DFT results

hafnium triselenide (HfSe3) (space group P21/m); r2SCAN+D3(BJ); volume of the conventional unit cell: 188.5 Å³; number of formula units Z: 2
indium sesquitelluride (In2Te3) (space group Imm2); optB86b-vdW; cell volume (Z = 2): 360.1 Å³; volume per atom: 36.01 Å³
Hg3ZnSTe3 (space group Amm2); Stillinger-Weber (force field); volume of the conventional unit cell: 474.9 Å³; number of formula units Z: 2
CaMg2Al2 (space group I4/mmm); TM; cell volume: 233.1 Å³; number of formula units Z: 2; volume per atom: 23.31 Å³
Ga2TeSe (space group P-3m1); rev-vdW-DF2; volume of the unit cell: 223.7 Å³; number of formula units Z: 2; volume per atom: 27.96 Å³
RbScTe2 (space group P63/mmc); SevenNet-0 (machine-learned potential); conventional cell volume: 280.8 Å³; number of atoms in the cell: 8; volume per atom: 35.09 Å³
Sr3Mn2P2F4 (space group I4/mmm); r²SCAN; volume of the conventional unit cell: 389.6 Å³; number of atoms in the cell: 22
MoOBr2I2 (space group C2/m); r2SCAN+rVV10; unit cell volume (12 atoms): 333.4 Å³; volume per atom: 27.78 Å³
Cd4SSe2Te (space group R3m); rev-vdW-DF2; volume of the unit cell (hexagonal axes): 729.1 Å³; number of formula units Z: 3; volume per atom: 30.38 Å³
ordered Sn0.5Si0.5O2 (space group Pmmm); PBEsol+D3(BJ); volume of the conventional unit cell: 122.6 Å³; number of atoms in the cell: 12
Mn4RuGa5 (space group P4/m); r²SCAN; unit-cell volume (10 atoms): 142.3 Å³
NiAuCu2 (space group R3m); HSE (remark: doubtful); cell volume V (hexagonal axes): 164.2 Å³; number of atoms in the cell: 12